| compound | space group | case | method | remark | work function [eV] |
|---|---|---|---|---|---|
| tetragonal LaY4Au5 (110) | P4/mmm | 5.0 Å thick layer | HISS | - | 3.23 |
| cubic Ti8CN7 (111) | Fm-3m | outermost layer a half-occupied layer of Ti, subsurface 4 N | r2SCAN | - | 3.71 |
| Sc3Bi2S | Immm | (010) surface | PBEsol | - | 3.69 |
| trigonal Y3Zr2N4 (0001) | P-3m1 | outermost layer Y, subsurface N and Zr | r2SCAN+rVV10 | - | 3.62 |
| Fe3AlC | R-3m | (01-12) surface, ending in FeAlC over 2 Fe | r2SCAN | - | 4.41 |
| orthorhombic Ag3GaAl2 (010) | Pmmn | 4.4 Å thick layer | r2SCAN | doubtful | 4.39 |
| orthorhombic tricopper silicide (100) | Pmmn | outermost layer Cu3Si, subsurface Cu3Si | r2SCAN | - | 4.93 |
| Hf2TaW3 | P-3m1 | (11-22) surface | r2SCAN | - | 3.88 |